First-principles data

formula & symmetry & theory & critical temperature T$_{c}$ (Coulomb pseudopotential μ* = 0.10) [K] & critical temperature T$_{c}$ (Coulomb pseudopotential μ* = 0.16) [K] \\
\hline
TaW7 & P4/mmm & PBEsol + spin-orbit coupling & 0.00 & 0.00 \\
hexagonal YRhSn & P$\bar{6}$2m & PBEsol + spin-orbit coupling & 1.6 & 0.56 \\